First-principles data

Ba2Pt3Ga (space group Pmm2) was studied in r2SCAN meta-GGA, where its permittivity at 633 nm (ε1) equals 3.2 and its permittivity at 633 nm (ε2) equals 12.